Computed values

- rhombohedral Cu3ZnGe (R-3m): r²SCAN elastic shear modulus 50.1 GPa, E-modulus 130 GPa, transverse contraction ratio 0.30, mass per unit volume 7.86 g/cc, bulk modulus 110 GPa, universal elastic anisotropy index 0.42
- tetragonal Rb2HgSe2 (I4/mmm): GGA-PBEsol mean atomic volume 41.2 Å^3/atom
- monoclinic Li3USn2Te6 (C2/m), 119Sn Mössbauer spectroscopy: r2SCAN+rVV10 isomeric shift of Sn referred to CaSnO3 or SnO2 3.57 mm/s, Mössbauer quadrupole splitting of tin 0.08 mm/s, electric field gradient Vzz at Sn -0.87 ×10²¹ V/m², EFG asymmetry parameter η at the Sn site 0.58
- rhombohedral PaHSeI (R3m): r2SCAN+rVV10 EF-referenced center of mass of the occupied Se 4p partial DOS -3.19 eV, per-atom electron population of the occupied I(5p) states 5.0, EF-referenced center of mass of the occupied I 5p partial DOS -4.22 eV
- MoSi2-type OsAl2(001) on top of rock-salt LiF(100): r2SCAN+rVV10 with HSE06 band edges valence band lineup (OsAl2 measured from LiF) 6.04 eV, conduction band lineup (OsAl2 measured from LiF) -4.77 eV
- Ag3SeF2 (Immm): r²SCAN average Bader volume of Ag 18.0 Å3, average Bader volume of Se 21.9 Å3, average Bader volume of F 12.3 Å3
- Im-3m Mo(100) on Fm-3m CsH(100), fit 3: r2SCAN+rVV10 with HSE06 band edges (remark: this method failed a lab check: a barrier's change between two metals on one substrate) n-type Schottky barrier height 0.214 eV, p-type Schottky barrier height 3.01 eV
- triclinic C20H22Br2I2N8O4S2 (P-1): r2SCAN+rVV10 minimum H–N interatomic distance 1.04 Å, minimum C–H interatomic distance 1.08 Å, minimum C–N interatomic distance 1.33 Å, distance between nearest carbon atoms 1.37 Å, minimum O–S interatomic distance 1.45 Å, minimum H–Br interatomic distance 2.25 Å